First-principles data

Sr2CaSbBr2Cl (space group P4/mmm); optB88-vdW; volume of the conventional unit cell: 244.5 Å³; number of atoms in the cell: 7
1T-niobium(IV) selenide (space group P-3m1); rev-vdW-DF2; volume of the unit cell (3 atoms): 64.56 Å³
cubic zinc(II) sulfide; PBE; unit cell volume (Z = 4): 161.4 Å³; volume per atom: 20.18 Å³
B4AsP3 (space group P-43m); MACE-MPA-0 (machine-learned potential); cell volume V (Z = 1): 97.21 Å³
Co2PtCu8 (space group C2/m); PBEsol; unit cell volume (Z = 2): 255.2 Å³
LaCoBeP2 (space group I-4m2); r²SCAN; conventional cell volume (Z = 2): 157.3 Å³
Ti8O15 (space group C2/m); PBEsol; cell volume: 509.7 Å³; number of formula units Z: 2
Ag5PO4 (space group I-4); r2SCAN+rVV10; unit cell volume: 284.8 Å³; number of formula units Z: 2
Mg3Cu8Zn (space group R3m); r²SCAN; cell volume (hexagonal axes): 493.6 Å³; number of atoms in the cell: 36; volume per atom: 13.71 Å³
Mn2Cu4GaAl (space group P4/mmm); r²SCAN; volume of the conventional unit cell: 103.4 Å³; number of atoms in the cell: 8; volume per atom: 12.93 Å³
almandine (Fe3Al2Si3O12); r²SCAN; cell volume V (160 atoms): 1528 Å³
VWO5 (space group C2/c); r²SCAN; unit cell volume (Z = 4): 396.5 Å³
Cs2CuBiF6 (space group Fm-3m); PBEsol; unit cell volume (40 atoms): 725.1 Å³
Sc2BN3 (space group P-3m1); PBEsol; cell volume: 55.11 Å³; number of atoms in the cell: 6
VAlSe3 (space group R32); PBEsol; cell volume V (hexagonal axes): 594.4 Å³; number of formula units Z: 6
RePtAl2 (space group Fm-3m); PBEsol; unit cell volume (Z = 4): 221.6 Å³
KInSe2 (space group C2/c); BLYP; cell volume V: 2282 Å³; number of formula units Z: 16
MgHgI4 (space group P-4m2); PBE+D3(BJ); unit cell volume: 239.6 Å³; number of formula units Z: 1; volume per atom: 39.93 Å³
Pb4SSe2Te (space group C2/m); HISS; volume of the unit cell: 473.4 Å³; number of formula units Z: 2; volume per atom: 29.59 Å³
ZrTaN3 (space group P6_3mc); r²SCAN; volume of the conventional unit cell (Z = 2): 126.7 Å³
rhombohedral antimony tritelluride; rev-vdW-DF2; conventional cell volume (hexagonal axes, Z = 3): 492.2 Å³
ScCuSi (space group P63/mmc); r²SCAN; unit cell volume: 95.22 Å³; number of atoms in the cell: 6
Ti2VB3H3 (space group P-3m1); PBE; cell volume: 136.8 Å³; number of atoms in the cell: 18; volume per atom: 7.600 Å³
TiRh3 (space group Pm-3m); CHGNet 0.3.0 (machine-learned potential); volume of the conventional unit cell (4 atoms): 57.41 Å³
CsMo3S3 (space group P6_3/m); r²SCAN; unit-cell volume (Z = 2): 339.9 Å³; volume per atom: 24.28 Å³
Li2LuMnSe4 (space group P2/m); PET-OMat-S (machine-learned potential); cell volume V (Z = 1): 165.6 Å³
Pt2Cu (space group C2/c); HSE06; unit cell volume: 170.7 Å³; number of atoms in the cell: 12; volume per atom: 14.22 Å³
V4Al5 (space group I4/mmm); r²SCAN; conventional cell volume: 256.1 Å³; number of formula units Z: 2
RhPdO2 delafossite; PBEsol; conventional cell volume (hexagonal axes): 141.6 Å³; number of formula units Z: 3
Tm6InAl (space group Fm-3m); r²SCAN; volume of the conventional unit cell: 839.4 Å³; number of atoms in the cell: 32; volume per atom: 26.23 Å³
PbGe3 (space group P-6m2); MACE-MPA-0 (machine-learned potential); cell volume V: 222.1 Å³; number of formula units Z: 2
Ti3PO2 (space group P-3m1); r2SCAN+rVV10; cell volume V (6 atoms): 68.73 Å³